DFT results

## β-CSi, hole-type charge carriers
HSE06 + SOC results
highest power factor over relaxation time (300 K): 31 ×10¹⁰ W/(m K² s)
highest power factor over relaxation time (600 K): 75 ×10¹⁰ W/(m K² s)
highest power factor over relaxation time (900 K): 120 ×10¹⁰ W/(m K² s)

## FeHf3Ir2 (P4/mmm), (001) biaxial strain, ε = +2.4%
r2SCAN meta-GGA results
lattice constant a: 3.302 Å
lattice constant c: 9.382 Å
density: 15.84 g/cm³
mean distance to the nearest neighbour: 2.793 Å
shortest distance from Hf to its first shell of neighbours: 2.778 Å
strain normal to the (001) plane: -3.410 %

## Au6CaZn2 (P6/mmm)
r2SCAN meta-GGA results
plasma frequency: 6.25 eV
rms Fermi velocity: 9.49 ×10⁵ m/s
resistivity times mean free path: 12.8 ×10⁻¹⁶ Ω m²
lowest plasma frequency: 5.79 eV
highest plasma frequency: 7.08 eV
resistivity times mean free path along best axis: 11.4 ×10⁻¹⁶ Ω m²

## In12Mn (Im-3), at a pressure of 3 GPa
MS-PBEl results
theoretical band gap: 0.00 eV

## CoO6PdY2 (P21/c)
r2SCAN+U results
net magnetic moment: 0.00 μB/atom

## Ca2HfO4 (Pbca), 600 K
r2SCAN meta-GGA results
lattice thermal conductivity: 2.8 W/(m K)
isotopically pure lattice thermal conductivity: 2.8 W/(m K)
lattice thermal conductivity in 100 nm grains: 2.4 W/(m K)
lattice thermal diffusivity: 0.99 mm²/s
isochoric heat capacity: 2.84 MJ/(m³ K)
heat capacity weighted anharmonic linewidth percent of frequency: 4.7

## O20SnTi9 (C2/m)
r2SCAN meta-GGA results
remark: without LO-TO splitting
highest zone-center phonon frequency: 808 cm-1

## Rb3Sc2F9 (R-3c)
r2SCAN meta-GGA results
electron density of states mass: 11 m_e
effective density of conduction states at 300 K: 9.4e+20 per cm³
distance to the next conduction band: 0.04 eV
hole mass: 10 m_e
hole density of states mass: 9.3 m_e
effective density of valence states at 300 K: 7.2e+20 per cm³

## Ba5SSeTe3 (Cm), under +1.8% shear between [001] and [010]
PET-OMAD-S (machine-learned potential) results
energy relative to the unstrained cell: 1.023 meV/atom
shear stress: 0.481 GPa

## Bi2S3 (C2/m)
r2SCAN and r2SCAN+rVV10 results
electronic permittivity: 10.5
ionic permittivity: 37.1
refractive index: 3.24
birefringence: 0.749
reflectance below the gap: 0.279
electronic polarisability: 24.5 Å³ per formula unit
measured: Bi2S3 (orthorhombic, Pnma): electronic permittivity = 10.9

## FeSi2Ta2 (C2/m)
r2SCAN meta-GGA results
field gradient Vzz (Fe): 3.92 ×10²¹ V/m²
field gradient's asymmetry (Fe): 0.22

## KLi2AsSe4 (I-42m), Mo on As's site
r2SCAN+rVV10 with HSE06 band edges results
remark: further charges may be stable
emission width at 300 K (hole capture at charge 0): 0.30 eV